Sr2ScInTe5 [Cmc21] by r²SCAN+rVV10 -> B/G ratio 1.89, longitudinal acoustic velocity 3.34 km/s, vt 1.86 km/s, mean sound velocity vm 2.07 km/s, θ_Debye 193 K, minimum lattice thermal conductivity 0.38 W/m-K
Bi3SbO7 [P-1] by r²SCAN -> B/G ratio 1.83, longitudinal acoustic velocity 4.08 km/s, vt 2.29 km/s, mean sound velocity vm 2.55 km/s, θ_Debye 308 K, minimum lattice thermal conductivity 0.79 W/m-K
Sr2CaAu6 [P6/mmm] by r²SCAN (remark: metallic, and in good metals electrons carry most of the heat) -> B/G ratio 3.48, longitudinal acoustic velocity 2.83 km/s, vt 1.29 km/s, mean sound velocity vm 1.45 km/s, θ_Debye 149 K, minimum lattice thermal conductivity 0.36 W/m-K
Y2Cr3O12 [Fddd] by r²SCAN -> B/G ratio 2.40, longitudinal acoustic velocity 5.61 km/s, vt 2.90 km/s, mean sound velocity vm 3.25 km/s, θ_Debye 402 K, minimum lattice thermal conductivity 1.1 W/m-K
Ag5Au4 [I4/mmm] by r²SCAN (remark: metallic, and in good metals electrons carry most of the heat) -> B/G ratio 4.51, longitudinal acoustic velocity 3.38 km/s, vt 1.40 km/s, mean sound velocity vm 1.58 km/s, θ_Debye 182 K, minimum lattice thermal conductivity 0.51 W/m-K
Y4In3Ga [Pmm2] by r²SCAN (remark: metallic, and in good metals electrons carry most of the heat) -> B/G ratio 1.72, longitudinal acoustic velocity 4.39 km/s, vt 2.51 km/s, mean sound velocity vm 2.79 km/s, θ_Debye 276 K, minimum lattice thermal conductivity 0.58 W/m-K
Pt9ZnAl2 [P4/mmm] by r²SCAN (remark: metallic, and in good metals electrons carry most of the heat) -> B/G ratio 2.68, longitudinal acoustic velocity 4.55 km/s, vt 2.27 km/s, mean sound velocity vm 2.55 km/s, θ_Debye 310 K, minimum lattice thermal conductivity 0.84 W/m-K
CsReBrCl3 [Ama2] by r²SCAN+rVV10 -> B/G ratio 2.36, longitudinal acoustic velocity 2.46 km/s, vt 1.28 km/s, mean sound velocity vm 1.43 km/s, θ_Debye 138 K, minimum lattice thermal conductivity 0.29 W/m-K
Fe4NiRh3 [I4/mmm] by r²SCAN (remark: metallic, and in good metals electrons carry most of the heat) -> B/G ratio 3.12, longitudinal acoustic velocity 5.57 km/s, vt 2.64 km/s, mean sound velocity vm 2.97 km/s, θ_Debye 376 K, minimum lattice thermal conductivity 1.1 W/m-K
Y3PtIn3Si2 [P-62m] by r²SCAN (remark: metallic, and in good metals electrons carry most of the heat) -> B/G ratio 1.94, longitudinal acoustic velocity 4.54 km/s, vt 2.51 km/s, mean sound velocity vm 2.80 km/s, θ_Debye 299 K, minimum lattice thermal conductivity 0.68 W/m-K
VRhPtZn [P4mm] by r²SCAN (remark: metallic, and in good metals electrons carry most of the heat) -> B/G ratio 2.12, longitudinal acoustic velocity 5.24 km/s, vt 2.82 km/s, mean sound velocity vm 3.15 km/s, θ_Debye 390 K, minimum lattice thermal conductivity 1.0 W/m-K
CaMgCu4 [F-43m] by r²SCAN (remark: metallic, and in good metals electrons carry most of the heat) -> B/G ratio 2.58, longitudinal acoustic velocity 4.78 km/s, vt 2.42 km/s, mean sound velocity vm 2.71 km/s, θ_Debye 324 K, minimum lattice thermal conductivity 0.86 W/m-K